Simulation summary

Formula, Space group, Method, Result
double perovskite Cs2NaFeCl6, "Fm-3m, cubic", PBE0, volume of the unit cell (40 atoms) 1137 Å³
Fr2AgAuCl6, "I4/mmm, tetragonal", r²SCAN, volume of the unit cell (Z = 2) 610.1 Å³; volume per atom 30.50 Å³
A15 V3Ga, -, BLYP, volume of the unit cell 113.3 Å³; number of formula units Z 2
K3FeF6, "I4/m, tetragonal", r²SCAN+U, volume of the unit cell (20 atoms) 328.8 Å³
Cu3MnSe4, "P-43m, cubic", r²SCAN, volume of the unit cell (Z = 1) 174.0 Å³; volume per atom 21.75 Å³
Ba5Cd6, P-6m2, r²SCAN, volume of the unit cell 399.7 Å³; number of atoms in the cell 11
Mg3SiO5, "P63mc, hexagonal", r²SCAN, volume of the unit cell 191.9 Å³; number of atoms in the cell 18; volume per atom 10.66 Å³
Au3Ag2, "P4/m, tetragonal", r²SCAN, volume of the unit cell 173.8 Å³; number of atoms in the cell 10; volume per atom 17.38 Å³
ScMgAl2, "I4/mmm, tetragonal", r²SCAN+rVV10, volume of the unit cell (8 atoms) 151.1 Å³; volume per atom 18.89 Å³
MgNb2RuSe6, "Pm, monoclinic", r²SCAN+rVV10, volume of the unit cell 1589 Å³; number of formula units Z 8
Be3Cd2Zn2Se7, "R3m, rhombohedral", PBEsol, "volume of the unit cell (hexagonal axes, 42 atoms) 900.2 Å³; volume per atom 21.43 Å³"
EuHg3, "P63/mmc, hexagonal", r²SCAN, volume of the unit cell (8 atoms) 207.6 Å³; volume per atom 25.95 Å³
Pt3SSe5, "P31m, trigonal", PET-OMat-S+D3(BJ) (machine-learned potential), volume of the unit cell (9 atoms) 175.9 Å³
C8H6CrO4, "P-1, triclinic", r²SCAN+rVV10, volume of the unit cell (Z = 2) 414.4 Å³
RbMgN3O6, "R3, rhombohedral", LDA, "volume of the unit cell (hexagonal axes, Z = 3) 382.9 Å³"
In7N2P3As2, "Imm2, orthorhombic", PBEsol, volume of the unit cell (28 atoms) 640.0 Å³
Rh3As2, P-4m2, r²SCAN, volume of the unit cell (5 atoms) 77.22 Å³; volume per atom 15.44 Å³
RbF, "Fm-3m, cubic", LDA, volume of the unit cell (Z = 4) 163.4 Å³
KCuF4, Cmc21, HSE06+D3, volume of the unit cell (Z = 4) 331.2 Å³
LuCo4B4, "P42/n, tetragonal", r²SCAN, volume of the unit cell (18 atoms) 176.6 Å³
WVO4, "I-4m2, tetragonal", PBE, volume of the unit cell 146.4 Å³; number of formula units Z 2; volume per atom 12.20 Å³
yavapaiite-type BaHf(PO4)2, -, r²SCAN, volume of the unit cell (Z = 2) 357.8 Å³; volume per atom 14.91 Å³
Ba4CaPdSi8B4O28, "Fmm2, orthorhombic", r²SCAN, volume of the unit cell (184 atoms) 2445 Å³
Li2Pd2O3, "Immm, orthorhombic", r²SCAN, volume of the unit cell 306.6 Å³; number of formula units Z 4
SiC, P3m1, PBE, volume of the unit cell 105.0 Å³; number of formula units Z 5
wurtzite InP, P63mc, PBEsol, volume of the unit cell 101.5 Å³; number of atoms in the cell 4
VNiSb, "F-43m, cubic", r²SCAN+rVV10, volume of the unit cell 199.7 Å³; number of atoms in the cell 12
HgF, "I4/mmm, tetragonal", r²SCAN+rVV10, volume of the unit cell (8 atoms) 142.2 Å³; volume per atom 17.77 Å³
SbScO3, "R3m, rhombohedral", HSE06, volume of the unit cell (hexagonal axes) 223.1 Å³; number of atoms in the cell 15; volume per atom 14.88 Å³
orthorhombic BaPbO3, -, PBE, volume of the unit cell 330.9 Å³; number of formula units Z 4
Nb3CrAl2C2, P3m1, r²SCAN, volume of the unit cell (8 atoms) 109.3 Å³
LiDy3C, "Pm-3m, cubic", r²SCAN+rVV10, volume of the unit cell (Z = 1) 121.2 Å³